Simulation summary

## Mg₃NF₃ [Pm-3m]
DFT (PBEsol) results
cell volume (7 atoms): 75.03 Å³

## SnO [I4/m]
r2SCAN+rVV10 results
cell volume V: 340.1 Å³
number of atoms in the cell: 16
volume per atom: 21.25 Å³

## Cr₃Ge [Pm-3n]
DFT (PBEsol) results
cell volume V (Z = 2): 92.86 Å³

## LiCaPb [P-6m2]
DFT (PBEsol) results
unit cell volume (Z = 3): 225.5 Å³
volume per atom: 25.06 Å³

## BeAl2SiO6 [Cmce]
DFT (r2SCAN) results
volume of the conventional unit cell (Z = 8): 681.6 Å³
volume per atom: 8.520 Å³

## Ca₂SeTe [R3m]
DFT (PBEsol) results
unit-cell volume (hexagonal axes): 460.4 Å³
number of formula units Z: 3

## SrCaPt2Mg [Imm2]
HISS+SOC results
conventional cell volume (10 atoms): 233.9 Å³

## Mg₂Cd₃STe₄ [R3m]
rMS-RPBEl results
cell volume (hexagonal axes): 993.3 Å³
number of formula units Z: 3

## Ag8Hg4Ge3TaTe8S8 [C2]
r2SCAN+rVV10 results
unit cell volume (Z = 2): 1716 Å³

## Ba3As2P4N8O6 [P-1]
MACE-MPA-0 (machine-learned potential) results
volume of the unit cell (Z = 1): 322.0 Å³
volume per atom: 14.00 Å³

## ordered Ba₀.₅Ca₀.₅Au [P4/mmm]
HSE12s+SOC results
volume of the unit cell: 111.9 Å³
number of atoms in the cell: 4
volume per atom: 27.97 Å³

## ordered Cs₁.₅Rb₀.₅Se [Ibam]
SevenNet-0+D3(BJ) (machine-learned potential) results
unit cell volume (24 atoms): 1143 Å³

## CsNa₂As [Fm-3m]
DFT (LDA) results
conventional cell volume (Z = 4): 428.3 Å³

## WSe₂ [P-6m2]
r2SCAN+rVV10 results
volume of the conventional unit cell (9 atoms): 192.6 Å³
volume per atom: 21.40 Å³

## NiBi2 [C2/m]
r2SCAN+rVV10 results
conventional cell volume (Z = 8): 576.7 Å³

## LuPb2 [P6/mmm]
DFT (r2SCAN) results
unit cell volume (Z = 1): 86.55 Å³
volume per atom: 28.85 Å³

## K4P2S6 [P21/c]
r2SCAN+rVV10 results
unit cell volume: 1292 Å³
number of atoms in the cell: 48
volume per atom: 26.91 Å³

## Mn2Mo3O8 [P63mc]
r2SCAN+U results
unit cell volume (26 atoms): 300.0 Å³

## Ag₂CuIn₂ [I4/mmm]
hybrid DFT (HSE06) results
unit cell volume: 193.4 Å³
number of atoms in the cell: 10

## Ba₂SrV₂O₈ [R-3m]
PET-MAD-S 1.6+D3(BJ) (machine-learned potential) results
unit cell volume (hexagonal axes): 591.6 Å³
number of formula units Z: 3

## InB7N8 [Cmm2]
rev-vdW-DF2 results
volume of the conventional unit cell (32 atoms): 312.7 Å³

## ideal beta-cristobalite SiO₂
AM05 results
unit cell volume (Z = 8): 412.2 Å³
volume per atom: 17.17 Å³

## KLiFe2Si4O12 [C2]
r2SCAN+U results
unit cell volume (40 atoms): 441.2 Å³

## Au₈In₃Sn [R3m]
DFT (PBEsol) results
conventional cell volume (hexagonal axes, Z = 3): 715.3 Å³
volume per atom: 19.87 Å³

## BaSrSn₂S₆ [Imm2]
DFT (r2SCAN) results
cell volume: 498.5 Å³
number of formula units Z: 2

## MoAu6Al [P4/mmm]
r2SCAN+rVV10 results
remark: not the ground state
unit-cell volume (Z = 1): 136.0 Å³
volume per atom: 17.00 Å³

## SnHfO₄ [Cmmm]
PET-OMat-S (machine-learned potential) results
volume of the unit cell (Z = 2): 152.2 Å³

## Nb₂ZrO₆ [Immm]
SevenNet-0 (machine-learned potential) results
cell volume (18 atoms): 195.4 Å³

## BaNi₂P₂O₈ [R-3]
DFT (r2SCAN) results
volume of the unit cell (hexagonal axes): 464.7 Å³
number of atoms in the cell: 39

## BaSrBiF [P4/nmm]
SCAN+rVV10 results
unit cell volume: 257.0 Å³
number of atoms in the cell: 8

## MgLaYAl [F-43m]
LAK results
unit cell volume: 444.9 Å³
number of formula units Z: 4
volume per atom: 27.80 Å³

## Dy₆TeO₁₂ [P2₁/c]
DFT (r2SCAN) results
volume of the unit cell: 1031 Å³
number of formula units Z: 4